crystal  space group  theory  remark  result
CdZnS2  #160  GGA-PBEsol  -  volume of the unit cell (hexagonal axes, 24 atoms) 526.6 Å³
YNi2Zn  Pmma  PET-OMat-S (machine-learned potential)  -  cell volume (Z = 2) 129.0 Å³; volume per atom 16.12 Å³
Si4Ge3C  #215  SCAN  -  unit cell volume (8 atoms) 144.3 Å³; volume per atom 18.03 Å³
lanthanum scandium oxide  #156  GGA-PBE  -  cell volume (Z = 1) 70.90 Å³; volume per atom 14.18 Å³
Sr4SO3  Pm-3m  GGA-PBE  -  volume of the conventional unit cell 165.5 Å³; number of atoms in the cell 8
CuAuGa2O4  #187  r²SCAN  -  unit cell volume (Z = 1) 91.68 Å³
BaPbCl4  #123  SevenNet-0 (machine-learned potential)  -  conventional cell volume (6 atoms) 191.2 Å³; volume per atom 31.87 Å³
NaBiHf2O6  R3  HSE03+SOC  -  cell volume (hexagonal axes, Z = 3) 405.7 Å³; volume per atom 13.52 Å³
WMoGe4  #12  HSE  -  cell volume 178.7 Å³; number of atoms in the cell 12
half-Heusler LuPtBi  -  GGA-PBE  -  cell volume V 298.1 Å³; number of formula units Z 4; volume per atom 24.84 Å³
RbNaSe  #63  WC  -  cell volume V (Z = 4) 397.8 Å³
NaTmHg2Tl4  #123  r²SCAN  -  cell volume 204.0 Å³; number of formula units Z 1; volume per atom 25.50 Å³
MgCu2SnSe4  #111  MS-PBEl  -  volume of the conventional unit cell (8 atoms) 194.5 Å³
In2Al3P3As2  #160  r²SCAN  -  cell volume (hexagonal axes) 704.6 Å³; number of formula units Z 3
rutile molybdenum(IV) oxide  #136  SevenNet-0 (machine-learned potential)  doubtful: it relaxed to a cell whose proportions differ from the given one's by over 8%  volume of the conventional unit cell (Z = 2) 73.15 Å³; volume per atom 12.19 Å³
InB3P3As  #8  GGA-PBEsol  -  unit-cell volume 242.6 Å³; number of atoms in the cell 16; volume per atom 15.16 Å³
Zr6Ga2Al  #189  LDA  -  volume of the conventional unit cell (Z = 1) 177.0 Å³
BaAuAgSnGe  #5  PET-OMAD-S (machine-learned potential)  -  unit cell volume (10 atoms) 239.3 Å³; volume per atom 23.93 Å³
AuCuIn2Bi4  P3m1  GGA-PBEsol  -  cell volume 214.2 Å³; number of atoms in the cell 8
TaVMo  #74  GGA-PBEsol  -  unit cell volume (12 atoms) 187.4 Å³
lead zirconium oxide  #160  HSE  -  unit cell volume (hexagonal axes) 439.5 Å³; number of atoms in the cell 30
Rb2NaPBr6  #225  r2SCAN+rVV10  -  unit cell volume (40 atoms) 1244 Å³; volume per atom 31.11 Å³
Ag2InSnSb2  #160  HSEsol  -  unit cell volume (hexagonal axes) 447.2 Å³; number of atoms in the cell 18
silicon dioxide  #33  MACE-MPA-0 (machine-learned potential)  -  conventional cell volume (Z = 4) 188.1 Å³; volume per atom 15.68 Å³